{"compound": "wurtz-stannite Cu₂ZnSiS₄", "method": "derived from AMSET without the carriers' screening of phonons (r2SCAN's bands fitted to HSE06's, with spin-orbit coupling), and from the phonons' Boltzmann equation (r2SCAN)", "peak p-type ZT at 600 K with the lattice thermal conductivity scaled from 300 K": 0.121}